Calculated properties

Calculations on In₄As₂NP in Cm, monoclinic with BEEF-vdW yield a unit cell volume (16 atoms) of 407.1 Å³.